First-principles data

r2SCAN predicts that MgHg3ZnTe5 (R3m) (under uniaxial strain of -1.2% in the [11-20] direction) has an a of 4.577 angstrom, a cell length c of 56.07 angstrom, a density ρ of 6.568 g/cc, a mean distance to the closest neighbouring atom of 2.770 angstrom, a shortest Hg–neighbor distance in the first coordination shell of 2.818 angstrom and a longest Hg–X distance (X = first-shell neighbor) of 2.845 angstrom.